r2SCAN predicts that Sb<sub>2</sub>TeS<sub>2</sub> (#160) (remark: signs depend on the cell's orientation) has a frequency-doubling coefficient d<sub>22</sub> of 785 pm/V, a frequency-doubling coefficient d<sub>31</sub> of 285 pm/V and a frequency-doubling coefficient d<sub>33</sub> of 117 pm/V.

r2SCAN predicts that rhombohedral alite (Ca<sub>3</sub>SiO<sub>5</sub>) (remark: signs depend on the cell's orientation) has a frequency-doubling coefficient d<sub>33</sub> of -0.38 pm/V, a frequency-doubling coefficient d<sub>22</sub> of -0.25 pm/V and a frequency-doubling coefficient d<sub>31</sub> of 0.22 pm/V.